DFT results

Calculations on barite-type PbSO<sub>4</sub> with AM05 yield a cell volume (Z = 4) of 327.1 Å³. With DFT-HSE06, we obtain for cubic BaSrZnMoO<sub>6</sub> (F-43m, #216) a cell volume of 514.5 Å³ and a number of atoms in the cell of 40. Calculations on monoclinic CuInW<sub>2</sub>O<sub>8</sub> (P2, #3) with DFT-PBE yield a unit cell volume (12 atoms) of 145.3 Å³. Calculations on monoclinic LaAuSe<sub>2</sub> (Pc, #7) with DFT-PBEsol yield a unit cell volume of 240.0 Å³ and a number of formula units Z of 2. Calculations on Mn(PF6)2 (P-1) with r2SCAN+U+rVV10 yield a cell volume (Z = 1) of 171.0 Å³. With PET-OMat-S (machine-learned potential), we obtain for monoclinic ZrO2 (P21/c) a volume of the conventional unit cell of 144.5 Å³, a number of formula units Z of 4 and a volume per atom of 12.04 Å³. Calculations on orthorhombic Na<sub>2</sub>Al<sub>2</sub>Po<sub>3</sub>Te (Fmm2, #42) with r2SCAN+SOC yield a unit cell volume of 1007 Å³ and a number of formula units Z of 4. With r2SCAN+rVV10, we obtain for orthorhombic RuNiSi (Pnma, #62) a volume of the unit cell (12 atoms) of 141.1 Å³. With rev-vdW-DF2, we obtain for monoclinic PbSnI<sub>4</sub> (P2/m, #10) a volume of the unit cell of 249.5 Å³ and a number of atoms in the cell of 6. With rSCAN, we obtain for hexagonal ZrCuSn (P6<sub>3</sub>mc, #186) a unit cell volume of 112.5 Å³ and a number of formula units Z of 2. With r2SCAN+U, we obtain for triclinic Gd<sub>5</sub>Mo<sub>2</sub>O<sub>12</sub> (P1, #1) a cell volume V of 261.6 Å³ and a number of atoms in the cell of 19. Calculations on cubic NaH (Fm-3m, #225) with DFT-PBE yield a unit cell volume of 113.0 Å³, a number of formula units Z of 4 and a volume per atom of 14.12 Å³. With PET-MAD-S 1.6 (machine-learned potential), we obtain for orthorhombic TiW (Pmmn, #59) a conventional cell volume (4 atoms) of 65.76 Å³. Calculations on trigonal Cu<sub>2</sub>SnP<sub>2</sub> (P-3m1, #164) with DFT-r2SCAN yield a conventional cell volume of 83.85 Å³ and a number of atoms in the cell of 5. With DFT-PBEsol, we obtain for AlKS4Zn2 (I-42m, No. 121) a cell volume (16 atoms) of 349.2 Å³ and a volume per atom of 21.82 Å³. Calculations on trigonal Na<sub>2</sub>SiH<sub>6</sub> (P-3m1, #164) with DFT-r2SCAN yield a volume of the conventional unit cell (Z = 1) of 84.69 Å³.